DFT results

Crystal; Space group; Functional; Conduction-band density-of-states effective mass [mₑ]; Conduction-band effective DOS at 300 K [per cm³]; CB1–CB2 separation [eV]; Hole effective mass [mₑ]; Density-of-states mass md* for holes [mₑ]; Effective density of states in the valence band at 300 K [per cm³]
orthorhombic Ba2ZnTeS5; Cmc21; r2SCAN+rVV10; 1.3; 3.6e+19; 0.20; 0.95; 1.8; 6.1e+19